Calculated properties

HfCo3B2 (P6/mmm) by DFT-r2SCAN -> enthalpy of formation -0.49 eV per atom
Hf9TiIn2 (P4/mmm) by DFT-r2SCAN -> interband contribution to ε2 at 0.5 eV 80, interband contribution to ε2 at 0.75 eV 66, interband contribution to ε2 at 1 eV 52, interband contribution to ε2 at 1.25 eV 45, interband contribution to ε2 at 1.5 eV 34, interband contribution to ε2 at 2 eV 20
CuFeS2 (I-42d) by DFT-r2SCAN -> enthalpy of formation -0.54 eV per atom; vs experiment: formation enthalpy -181 kJ/mol (tetragonal)
monoclinic gallium oxide, (Ca_Ga + V_O) complex by DFT-r2SCAN -> (2+/3+) defect level above the top of the valence band -0.45 eV, (+/2+) defect level above the top of the valence band -0.24 eV, (-/+) defect level above the top of the valence band 2.10 eV
Mn2Au (I4/mmm), (110) face, outermost layer Mn2Au, subsurface Mn2Au by DFT-r2SCAN -> mean of the two principal surface stresses (tension positive) 1.1 N/m
HfTeH2 (R3m) by sX-LDA -> calculated lowest direct bandgap 0.971 eV
Ba2SrO3 (Cmcm), at 3 GPa by DFT-r2SCAN -> lattice constant a 11.08 Å, cell parameter along the b axis 6.312 Å, unit cell dimension c 6.398 Å, density 6.090 g/cc, nearest-neighbor distance averaged over all atoms 2.600 Å, minimum distance from O to its nearest neighbors 2.553 Å
AgFe(SeO4)2 (C2/m) by r²SCAN+U -> phonon free energy Fph(50 K) 69 meV per atom, phonon free energy Fph(100 K) 66 meV per atom, phonon free energy Fph(200 K) 54 meV per atom, phonon free energy Fph(298 K) 34 meV per atom, phonon free energy Fph(600 K) -62 meV per atom, phonon free energy Fph(1000 K) -244 meV per atom
AuInSn2 (P4mm) by DFT-PBEsol (remark: doubtful) -> transverse acoustic velocity vT in polycrystalline form 0.693 km/s, Debye temperature from elastic wave velocities 82.41 K
Pd6Cu5Ge (Cmmm) by DFT-r2SCAN -> palladium 4d occupation number per atom 9.4, palladium 4d band centre (filled states only, Fermi level at zero) -3.17 eV, copper 3d occupation number per atom 9.8, copper 3d band centre (filled states only, Fermi level at zero) -2.28 eV, germanium 4s occupation number per atom 1.4, germanium 4s band centre (filled states only, Fermi level at zero) -9.63 eV
YInS3 (P21/m), at 300 K by r²SCAN+rVV10 -> κ-weighted median phonon group velocity for transport along the least conductive direction 1.3 km/s, median relaxation time of heat-carrying phonons along the lowest-κ direction 19 ps
ZnSiAsP (Cc), As vacancy by r²SCAN with HSE06 band edges -> (0/+) defect level above the top of the valence band 0.69 eV, (0/+) defect level below the bottom of the conduction band 1.11 eV, (-/0) defect level above the top of the valence band 1.18 eV, (-/0) defect level below the bottom of the conduction band 0.63 eV
CaLaCu (Cmcm) by DFT-r2SCAN -> E_hull 19 meV per atom, E_coh per atom 3.39 eV per atom, density 4.33 g/cc
Pb3O4 (P42/mbc), (100) surface, ending in Pb (out of PbO2) over 2 O (out of PbO2) and Pb by DFT-r2SCAN -> Δz of surface Pb (positive away from the slab center) -0.16 Å
AgInCr4Se8 (F-43m), at 600 K by DFT-r2SCAN -> phonon frequency below which 50% of the heat is carried for a grain size of 100 nm 45 cm-1, phonon frequency below which 90% of the heat is carried for a grain size of 100 nm 111 cm-1
monoclinic aluminum niobate, (010) face by DFT-r2SCAN -> surface energy γ 1.05 J/m²
BiCrF6 (R-3) by r²SCAN+U -> electron DOS mass mde 1.9 m_0, Nc at 300 K 6.5e+19 cm⁻³, energy of the next same-spin conduction band above the lowest conduction band 0.28 eV, opposite-spin CB edge relative to the overall CB minimum 0.77 eV, hole effective mass 3.6 m_0, hole DOS effective mass 4.6 m_0
Fr2SeBr4 (I4/mmm) by r²SCAN+rVV10 -> E_hull 65 meV per atom, density 4.63 g/cc, formation energy with SOC -1.198 eV per atom
AgCuZnSiTe4 (I-4), Li_Zn by DFT-HSE06 -> (-/0) defect level above the top of the valence band 0.04 eV, (-/0) defect level below the bottom of the conduction band 0.94 eV
HfTi2InN (P4/mmm) by DFT-r2SCAN -> DOS at the Fermi level 0.49 per eV per atom
KMnZrSe3 (Cmcm) by r²SCAN+rVV10 -> DOS at the Fermi level 0.28 per eV per atom
MnTi2Se6 (C2/m) by r²SCAN+rVV10 -> on-site magnetic moment m_Mn 3.21 μ_B, on-site magnetic moment m_Ti 0.06 μ_B
TaNb6Zn (Pm-3) by r²SCAN+SOC -> volume per atom 17.8 Å3/atom
Sr2CaPd6Pt3 (R-3m) by DFT-r2SCAN -> mean Sr Bader volume 17.2 Å3, mean Ca Bader volume 13.8 Å3, mean Pd Bader volume 19.2 Å3, mean Pt Bader volume 21.6 Å3
W2Mo2CrC5 (Amm2), -1.5% biaxial strain in the (001) plane by DFT-r2SCAN -> density of states within about 0.2 eV of the Fermi energy 0.192 states/eV per atom, average in-plane stress (tensile positive) -13.11 GPa
Cs3BaMn2Br9 (P-3m1) by r²SCAN+U+rVV10 -> hole effective mass in the ab plane 4.8 m_0, hole eff. mass (c direction) 17 m_0
Ca2SnS4 (Ama2) by r²SCAN+SOC -> valence-band spin splitting 1 meV, spin-splitting energy ΔE (CB) 0.00 meV
2H-BaNiO3 (P63/mmc), O vacancy, in the growth that favours it most by r²SCAN with HSE06 band edges -> defect formation energy of the +2 charge state for EF at the valence band edge -2.31 eV, defect formation energy of the +1 charge state for EF at the valence band edge -1.22 eV, defect formation energy of the 0 charge state for EF at the valence band edge 0.58 eV, defect formation energy of the -1 charge state for EF at the valence band edge 3.04 eV
La3ScO6 (Cmc21) by DFT-r2SCAN -> constant-volume specific heat capacity at 298 K 0.373 J g⁻¹ K⁻¹
PtSnV2Se8 (C2/m), 2D sheet, 1 layer by DFT (LDA) (remark: doubtful: it includes the strain energy of another functional's geometry) -> enthalpy of formation -0.33 eV per atom
Cs3PuSb2Te6 (C2/m) by r²SCAN+rVV10 -> Vzz(Sb) -2.01 ×10²¹ V/m², Sb quadrupolar asymmetry parameter ηQ 0.17, Sb quadrupolar coupling constant CQ (absolute value) 26.3 MHz, highest Sb NQR frequency 7.85 MHz
Sr4Pt3Cu (Pmm2) by DFT-r2SCAN -> optical dielectric constant (real part, 633 nm) 2.2, absorptive part ε2 of the complex permittivity for 633 nm light 12